NaCdAlF6 (Pnma), at 300 K by r2SCAN meta-GGA → frequency at which the normalised accumulated lattice thermal conductivity reaches 50% 53 cm^-1, frequency at which the normalised accumulated lattice thermal conductivity reaches 90% 460 cm^-1
La2NHTe (I-4m2), at 600 K by r2SCAN meta-GGA → frequency at which the normalised accumulated lattice thermal conductivity reaches 50% 59 cm^-1, frequency at which the normalised accumulated lattice thermal conductivity reaches 90% 123 cm^-1
triclinic MnYGeO$_{5}$ (P-1), temp. 600 K by r²SCAN+U → frequency at which the normalised accumulated lattice thermal conductivity reaches 50% 71 cm^-1, frequency at which the normalised accumulated lattice thermal conductivity reaches 90% 371 cm^-1
beta-FeB, temp. 600 K by r2SCAN meta-GGA → frequency at which the normalised accumulated lattice thermal conductivity reaches 50% 142 cm^-1, frequency at which the normalised accumulated lattice thermal conductivity reaches 90% 212 cm^-1
tetragonal Zn$_{2}$La$_{2}$SbAsO$_{2}$ (P4mm), temp. 300 K by r2SCAN meta-GGA → frequency at which the normalised accumulated lattice thermal conductivity reaches 50% 51 cm^-1, frequency at which the normalised accumulated lattice thermal conductivity reaches 90% 314 cm^-1
orthorhombic Mg$_{2}$AsN$_{3}$ (Cmc2$_{1}$), temp. 300 K by r2SCAN meta-GGA → frequency at which the normalised accumulated lattice thermal conductivity reaches 50% 98 cm^-1, frequency at which the normalised accumulated lattice thermal conductivity reaches 90% 248 cm^-1
Mg4HgS5 (R3m), at 300 K by r2SCAN meta-GGA → frequency at which the normalised accumulated lattice thermal conductivity reaches 50% 109 cm^-1, frequency at which the normalised accumulated lattice thermal conductivity reaches 90% 170 cm^-1
tetragonal MgGeAs$_{2}$ (I-42d), temp. 600 K by r2SCAN meta-GGA → frequency at which the normalised accumulated lattice thermal conductivity reaches 50% 44 cm^-1, frequency at which the normalised accumulated lattice thermal conductivity reaches 90% 106 cm^-1
monoclinic Bi$_{2}$Se$_{3}$ (P2$_{1}$/m), temp. 300 K by r²SCAN+rVV10 → frequency at which the normalised accumulated lattice thermal conductivity reaches 50% 20 cm^-1, frequency at which the normalised accumulated lattice thermal conductivity reaches 90% 74 cm^-1
triclinic Ga$_{4}$Sr$_{3}$O$_{9}$ (P-1), temp. 300 K by r2SCAN meta-GGA → frequency at which the normalised accumulated lattice thermal conductivity reaches 50% 41 cm^-1, frequency at which the normalised accumulated lattice thermal conductivity reaches 90% 150 cm^-1
tetragonal HgCuAgSiS$_{4}$ (I-4), temp. 300 K by r2SCAN meta-GGA → frequency at which the normalised accumulated lattice thermal conductivity reaches 50% 25 cm^-1, frequency at which the normalised accumulated lattice thermal conductivity reaches 90% 92 cm^-1
HgZnSe2 (Pmn21), at 300 K by r²SCAN+rVV10 → frequency at which the normalised accumulated lattice thermal conductivity reaches 50% 48 cm^-1, frequency at which the normalised accumulated lattice thermal conductivity reaches 90% 101 cm^-1
monoclinic UMnSr$_{2}$O$_{6}$ (P2$_{1}$/c), temp. 300 K by r²SCAN+U → frequency at which the normalised accumulated lattice thermal conductivity reaches 50% 52 cm^-1, frequency at which the normalised accumulated lattice thermal conductivity reaches 90% 367 cm^-1
trigonal Bi$_{2}$CaO$_{6}$ (P-31m), temp. 300 K by r2SCAN meta-GGA → frequency at which the normalised accumulated lattice thermal conductivity reaches 50% 64 cm^-1, frequency at which the normalised accumulated lattice thermal conductivity reaches 90% 183 cm^-1
Ca3Zn3Te2O12 (Ia-3d), at 600 K by r2SCAN meta-GGA → frequency at which the normalised accumulated lattice thermal conductivity reaches 50% 46 cm^-1, frequency at which the normalised accumulated lattice thermal conductivity reaches 90% 113 cm^-1
trigonal RhNaRb$_{2}$H$_{6}$ (P-3m1), temp. 300 K by r2SCAN meta-GGA → frequency at which the normalised accumulated lattice thermal conductivity reaches 50% 42 cm^-1, frequency at which the normalised accumulated lattice thermal conductivity reaches 90% 117 cm^-1